DFT results

1. Ruddlesden–Popper Ti2Sr3O7: GGA-PBEsol volume of the unit cell 305.2 Å³, number of formula units Z 2, volume per atom 12.72 Å³
2. chalcopyrite TlCuSe2: GGA-PBEsol cell volume (Z = 4) 402.8 Å³, volume per atom 25.18 Å³
3. ZnMnN2 in I-42d: r²SCAN volume of the unit cell 179.7 Å³, number of formula units Z 4, volume per atom 11.23 Å³
4. Sn3SeTe2 in P-3m1: GGA-PBEsol cell volume (6 atoms) 176.4 Å³
5. B2 AlIr in Pm-3m, no. 221: GGA-PBEsol unit cell volume (Z = 1) 26.75 Å³, volume per atom 13.37 Å³
6. PdMgSr in Pnma, no. 62: r²SCAN cell volume 299.6 Å³, number of formula units Z 4
7. Nb3HfO8 in Immm, no. 71: r²SCAN volume of the unit cell (Z = 2) 287.5 Å³
8. Hf2CaSrN4 in P4mm, no. 99: GGA-PBEsol unit-cell volume 127.4 Å³, number of formula units Z 1
9. FeMn2LiC in P4/mmm, no. 123: r²SCAN cell volume V 63.55 Å³, number of formula units Z 1, volume per atom 12.71 Å³
10. SrLi2AsP in I4mm, no. 107: AM05 unit cell volume 191.2 Å³, number of atoms in the cell 10
11. InGaAl2O6 in Cm: revPBE unit cell volume 228.9 Å³, number of formula units Z 2
12. C22H18N2O2S4 in P21/c, no. 14: r2SCAN+D3(BJ) volume of the unit cell (96 atoms) 1042 Å³
13. Pt2Mn9Y2Dy in C2/m, no. 12: GGA-PBE unit cell volume 451.4 Å³, number of atoms in the cell 28, volume per atom 16.12 Å³
14. SnCdMg2O4 in P4mm, no. 99: MACE-MPA-0 (machine-learned potential) unit-cell volume (Z = 1) 117.9 Å³
15. LaCu2 in P6/mmm: PET-OMat-S (machine-learned potential) unit cell volume (Z = 1) 62.14 Å³
16. Pb4AtI7 in Cm, no. 8: BEEF-vdW unit-cell volume 1164 Å³, number of formula units Z 2